First-principles data

Ga3Pd4 (R-3); DFT-r2SCAN; G: 25.8 GPa; Young's modulus E: 73.2 GPa; Poisson coefficient: 0.42; density: 10.1 g/cm3; bulk modulus −V(∂P/∂V): 149 GPa; universal anisotropy index A^U: 15
AlPd (R-3m); DFT (LDA); mean atomic volume: 14 A^3/atom
GdCeO2Br2 (P4mm); r2SCAN+rVV10 shifted to the HSE06 gap; absorption threshold for vertical transitions at α = 1 μm⁻¹: 4.07 eV; calculated energy difference ΔE (absorption onset minus band gap): 0.69 eV; absorption threshold for vertical transitions at α = 10 μm⁻¹: 7.24 eV; coefficient of direct absorption for 589 nm light: 0.00 per μm; ideal PCE at 0.5 μm absorber thickness (direct transitions only): 0.3 %
InFeTa6 (Pm-3); DFT-r2SCAN; mean atomic volume: 18 A^3/atom
Ga2Pd2HfMg (P-3m1); DFT-r2SCAN; elastic stiffness constant C11: 215 GPa; elastic stiffness constant C12: 118 GPa; elastic stiffness constant C13: 49.4 GPa; elastic stiffness constant C33: 125 GPa; elastic stiffness constant C44: 31.9 GPa; elastic stiffness constant C14: -5.6 GPa
vacancy-ordered double perovskite HfCs2Br6 (Fm-3m), initial space group: Fm-3m; DFT-PBEsol; lowest zone-centre optic mode frequency (negative when imaginary): 29.18 cm⁻¹; average electronic part of the relative permittivity: 3.526; static refractive index n(0) averaged over directions: 1.878; optical anisotropy Δn (n_e − n_o): 0.000
AuNi (P4/nmm), pressurized to 6 GPa; DFT-PBEsol (remark: without LO-TO splitting); highest phonon wavenumber at q = 0 (without LO–TO splitting): 254 cm⁻¹
ZnS2 (Pa-3), holes; r2SCAN+SOC; Seebeck coefficient at 300 K and a carrier concentration of 1e+18 cm⁻³: 549 uV/K; Seebeck coefficient at 300 K and a carrier concentration of 1e+19 cm⁻³: 352 uV/K; Seebeck coefficient at 300 K and a carrier concentration of 1e+20 cm⁻³: 166 uV/K; Seebeck coefficient at 300 K and a carrier concentration of 1e+21 cm⁻³: 46 uV/K
RhAsP (P2_1/c), holes; r2SCAN+SOC (remark: The undoped crystal's own electrons and holes change the coefficient by 10 μV/K or more up to 10¹⁸ per cm³ at 600 K and up to 10¹⁹ at 900 K, and the second set's often at heavier doping and lower temperature too. Those values hang on the gap, and on giving electrons and holes the same relaxation time. r2SCAN usually makes a gap too narrow. HSE06 gives these bands a gap of 0.87 eV); peak relaxation-time-normalized power factor at 300 K with S at least 100 μV K⁻¹ in absolute value: 11 ×10¹⁰ W/(m K² s)
Mo2CoSb2O10 (C2/c); r2SCAN+U; G: 26.8 GPa; Young's modulus E: 67.4 GPa; Poisson coefficient: 0.26; density: 5.40 g/cm3; bulk modulus −V(∂P/∂V): 44.8 GPa; universal anisotropy index A^U: 2.0
MgC2 (C2/m); PET-OMAD-S (machine-learned potential); mean atomic volume: 12 A^3/atom
MgCo3P2 (C2/m); DFT-r2SCAN; real part of the dielectric function at 633 nm: 0.88; absorptive part ε_2 of the complex permittivity for 633 nm light: 20
BaSrZrNbO6 (F-43m); DFT-r2SCAN; Ba 5d contribution to N(E_F) in states per eV per Ba atom: 0.062; Sr 4d contribution to N(E_F) in states per eV per Sr atom: 0.054; Zr 4d contribution to N(E_F) in states per eV per Zr atom: 0.59; Nb 4d contribution to N(E_F) in states per eV per Nb atom: 1.26; O 2p contribution to N(E_F) in states per eV per O atom: 0.034
Ba2PH (P4/nmm); PET-OMat-S (machine-learned potential); second-order elastic constant C11: -80.35 GPa; second-order elastic constant C12: 159.7 GPa; second-order elastic constant C13: 16.19 GPa; second-order elastic constant C33: 90.98 GPa; second-order elastic constant C44: 7.60 GPa
cubic AlAs (110) on a rhombohedral CaSnF6 (01-12) substrate; r2SCAN+rVV10 with HSE06 band edges; valence band offset of the film with respect to the substrate: 6.36 eV; conduction band offset of the film with respect to the substrate: 0.373 eV
monoclinic NaSbS2, hole self-trapping; DFT-r2SCAN (remark: no self-trapped carrier was found); self-trapping energy: 0.00 eV
B2 CdTm; PBE+D3; second-order elastic constant C33: 86.1 GPa; second-order elastic constant C44: 50.8 GPa; second-order elastic constant C66: 50.8 GPa
Ga2InPAs2 (P3m1), -1.5% biaxial strain in the (0001) plane; GFN1-xTB (tight binding); mean atomic volume: 24 A^3/atom
Cu3PdLa2 (Fmmm); DFT-r2SCAN; number of electrons in occupied 3d states per Cu atom: 9.7; copper 3d band centre (filled states only, Fermi level at zero): -3.09 eV
Rb2MnP2S6 (P21/c); r2SCAN+rVV10; m_e*[010]: 4.8 m_e; effective mass of electrons at an angle of 13° to the crystallographic c axis: 6.7 m_e; electron effective mass at 13° from the normal to the bc plane: 12 m_e
V/InGaAs2 (001) contact; DFT-r2SCAN; specific interface energy γ_i: 0.146 J/m²
Fm-3m CaS(100) on Pca21 CoAsS(010); r2SCAN+rVV10; W_sep: 0.800 J/m²; minimum distance across the interface d_min: 2.80 Å; interfacial dipole: -0.871 eV
WKRb2S4 (I-4); r2SCAN+rVV10; abs(m_spin) on W (SOC): 0.42 Bohr magnetons
AlRu4Nb3 (I4/mmm); DFT-r2SCAN; mean atomic volume: 15 A^3/atom